Simulation summary

tetragonal Cu<sub>2</sub>CdSnS<sub>4</sub>(103) on an orthorhombic CdP<sub>2</sub>(100) substrate
functional: r2SCAN+rVV10
work of separation: 0.75 J/m^2
smallest cross-interface atomic separation: 2.21 Å
dipole-induced potential shift at the interface: 0.53 eV

P4/mmm TiAlN2(001) [rock salt (100)] on Pnnm FeAs2(101)
functional: r2SCAN+rVV10
smallest cross-interface atomic separation: 1.97 Å
dipole-induced potential shift at the interface: -2.82 eV

zinc iodate (Zn(IO<sub>3</sub>)<sub>2</sub>) (No. 4)
functional: r2SCAN
vibrational Helmholtz energy A<sub>vib</sub> at 50 K: 62 meV/atom
vibrational Helmholtz energy A<sub>vib</sub> at 100 K: 59 meV/atom
vibrational Helmholtz energy A<sub>vib</sub> at 200 K: 46 meV/atom
vibrational Helmholtz energy A<sub>vib</sub> at 298 K: 25 meV/atom
vibrational Helmholtz energy A<sub>vib</sub> at 600 K: -76 meV/atom
vibrational Helmholtz energy A<sub>vib</sub> at 1000 K: -265 meV/atom

PdRuSnZn (No. 47)
functional: r2SCAN
zz component of the Ru electric-field-gradient tensor in its principal axis system: -2.63 ×10²¹ V/m²
(V<sub>xx</sub> − V<sub>yy</sub>)/V<sub>zz</sub> at the Ru site: 0.60
unsigned quadrupole coupling constant (QCC) of Ru: 29.3 MHz
highest-frequency Ru NQR line: 8.28 MHz
zz component of the Pd electric-field-gradient tensor in its principal axis system: 5.99 ×10²¹ V/m²
(V<sub>xx</sub> − V<sub>yy</sub>)/V<sub>zz</sub> at the Pd site: 0.91

KLaSiTe4 (P21)
functional: r2SCAN+rVV10
hole mass along the b-axis: 0.25 m_0
hole mass 8° off the bc-plane normal: 2.4 m_0
valence-band hole effective mass at an angle of 8° to c: 7.2 m_0

BaIO<sub>6</sub>Tl (No. 149)
functional: PBEsol
computed lowest direct band-gap energy E<sub>dir</sub>: 1.737 eV

Ag<sub>2</sub>O<sub>2</sub>Sr (No. 15)
functional: r2SCAN
remark: doubtful
average volume per atom: 17 A^3/atom

Ag<sub>3</sub>Al (No. 51), non-spin-polarized
functional: r2SCAN
calculated density: 8.72 g/cm3
cohesive energy: 3.07 eV/atom
Fermi-level density of states: 0.275 per eV per atom
experimental value: Ag3Al (Mn type (cP20), P4332): density = 8.7 g/cm³

Cu2ZnSnS4 (I-4), +2% uniaxial strain along [001]
functional: evGW0@r2SCAN
computed lowest direct band-gap energy E<sub>dir</sub>: 1.020 eV

LiO<sub>6</sub>PaU (No. 12)
functional: DD-r2SCANH with spin-orbit coupling
DD-r²SCANH E<sub>g</sub>(min. direct) − E<sub>g</sub>(fundamental): 0.06 eV

InTi<sub>3</sub> (No. 221)
functional: r2SCAN
calculated density: 5.74 g/cm3
signed distance to the hull of all other phases (positive above): -18 meV/atom
cohesive energy: 4.31 eV/atom
Fermi-level density of states: 0.58 per eV per atom

ScZrVNi3 (R3m)
functional: r2SCAN
nearest-neighbour bond length d(V–Ni): 2.44 Å
nearest-neighbour bond length d(Zr–Ni): 2.82 Å
nearest-neighbour bond length d(Sc–Ni): 2.83 Å

Cu<sub>2</sub>GeSe<sub>4</sub>Sr (No. 40)
functional: r2SCAN
high-frequency dielectric constant: 8.22
minimum optical phonon frequency at q = 0: 53 1/cm
highest Γ-point phonon frequency including LO–TO splitting: 284 1/cm
dielectric factor 1/ε∞ − 1/ε0 in the Fröhlich coupling: 0.03979

C<sub>8</sub>H<sub>6</sub>AgNO<sub>2</sub> (No. 14)
functional: r2SCAN+rVV10
Ag 4d orbital occupancy per atom: 9.8
silver 4d band centre (filled states only, valence band top at zero): -2.04 eV
C 2p orbital occupancy per atom: 2.6
carbon 2p band centre (filled states only, valence band top at zero): -5.18 eV
O 2p orbital occupancy per atom: 4.7
oxygen 2p band centre (filled states only, valence band top at zero): -3.27 eV

Ta3Mo2CN4 (P3m1)
functional: r2SCAN+SOC
computed E<sub>gap</sub>: 0.0 eV

HIrLaP (No. 129)
functional: r2SCAN
orbital-resolved DOS at E<sub>F</sub> for La 5d (eV⁻¹ per La atom): 0.29
orbital-resolved DOS at E<sub>F</sub> for La 4f (eV⁻¹ per La atom): 0.060
orbital-resolved DOS at E<sub>F</sub> for Ir 5d (eV⁻¹ per Ir atom): 0.21
orbital-resolved DOS at E<sub>F</sub> for P 3p (eV⁻¹ per P atom): 0.18
orbital-resolved DOS at E<sub>F</sub> for H 1s (eV⁻¹ per H atom): 0.010

Ni<sub>3</sub>Ta<sub>2</sub>Zn (No. 194)
functional: r2SCAN
Bader partial charge averaged over Ta sites: 0.92 e
Bader partial charge averaged over Ni sites: -0.56 e
Bader partial charge averaged over Zn sites: -0.16 e

Li<sub>2</sub>O<sub>6</sub>TeZr (No. 146)
functional: r2SCAN
splitting of the top two valence bands: 0.01 eV

BaEu<sub>2</sub>O<sub>5</sub>Zn (No. 62)
functional: RPBE
E<sub>form</sub>: -2.3 eV/atom

C13H18BF4NO2 (P21)
functional: r2SCAN+rVV10
zz component of the B electric-field-gradient tensor in its principal axis system: -0.28 ×10²¹ V/m²
(V<sub>xx</sub> − V<sub>yy</sub>)/V<sub>zz</sub> at the B site: 0.41
unsigned quadrupole coupling constant (QCC) of B: 0.279 MHz
highest-frequency B NQR line: 0.143 MHz
zz component of the N electric-field-gradient tensor in its principal axis system: 1.47 ×10²¹ V/m²
(V<sub>xx</sub> − V<sub>yy</sub>)/V<sub>zz</sub> at the N site: 0.60

AlCd<sub>2</sub>Ga (No. 12)
functional: PBEsol
lowest optical-branch frequency at the BZ center (negative for an imaginary mode): 34.88 1/cm

C<sub>4</sub>MoW<sub>2</sub>Zr (No. 12)
functional: r2SCAN
average volume per atom: 11 A^3/atom

AsBi<sub>3</sub>Ca<sub>2</sub>Sr<sub>2</sub>Zn<sub>2</sub> (No. 8)
functional: BEEF-vdW
average volume per atom: 31 A^3/atom

cubic AgI(100) on a tetragonal AgInTe<sub>2</sub>(001) substrate, coincidence cell 2
functional: r2SCAN+rVV10
min. cross-interface atomic distance: 2.71 Å